Calculated properties

r²SCAN+rVV10 gives AuGeTe [P1] a CIELAB lightness L* of 75, a CIE a* of 0.00, a CIE b* of 1 and a CIELAB chroma of 1.